{"formula": "CaIrPtSi2", "sg": "I-4m2", "xc": "HSE12", "calculated VBM–CBM gap [eV]": 0.00}
{"formula": "RbLiSeO4", "sg": "F-43m", "xc": "DFT-HSE06", "E_f [eV per atom]": -1.48}